DFT results

* Mg3B6C8 (P6_3): DFT (r2SCAN) net moment 0.00 μB/formula unit
* LiCo3Ge2O8 (C2/m): r2SCAN+U net moment 0.00 μB/formula unit
* AuSi (Imma): r2SCAN+rVV10 net moment 0.00 μB/formula unit
* MoAlSi (Fdd2): DFT (r2SCAN) net moment 0.00 μB/formula unit
* Nb3Mn2Fe (P4/mmm): DFT (r2SCAN) net moment 1.07 μB/formula unit
* Sr3B8O13F4 (Cm): DFT (r2SCAN) net moment 0.00 μB/formula unit
* MnRu2As (Fm-3m): DFT (PBEsol) (remark: other calculations of this phase find no net moment) net moment 3.95 μB/formula unit
* CrIr3 (P6_3/mmc): DFT (PBEsol) net moment 0.43 μB/formula unit
* ZrNb2O7 (Ima2): r2SCAN+rVV10 net moment 0.00 μB/formula unit
* Sn5Te3SeS (R3m): r2SCAN+rVV10 net moment 0.00 μB/formula unit
* Rb2CaFeF6 (I4/mmm): r2SCAN+U net moment 4.0 μB/formula unit
* V2Mn3Al (P4/mmm): AM05 (remark: doubtful) net moment 2.51 μB/formula unit
* Ag2GaAlO4 (R-3m): DFT (r2SCAN) net moment 0.00 μB/formula unit
* TlIn3Te6 (Pm): DFT (r2SCAN) net moment 0.00 μB/formula unit
* Ca2Ag5Zn5 (Cmmm): r2SCAN+rVV10 net moment 0.00 μB/formula unit
* Zr8Ga3C6 (P2/m): DFT (r2SCAN) net moment 0.00 μB/formula unit
* NaLiInGaTe4 (I-4): r2SCAN+rVV10 net moment 0.00 μB/formula unit
* Mn6Ni16Si7 (Fm-3m): r2SCAN+rVV10 (remark: the magnetic order is undecided) net moment 25.73 μB/formula unit
* tetragonal BiCoO3 (P4mm): r2SCAN+rVV10 net moment 0.00 μB/formula unit
* TiMoB4 (P6/mmm): DFT (r2SCAN) net moment 0.00 μB/formula unit
* Hf4Co2Al5 (P2/m): DFT (r2SCAN) net moment 0.00 μB/formula unit
* BN (P42/mcm): HSEsol net moment 0.00 μB/formula unit
* Lu2BiO2F5 (Imm2): hybrid DFT (HSE06) net moment 0.00 μB/formula unit
* NaCl-type MgSe: DFT (LDA) net moment 0.00 μB/formula unit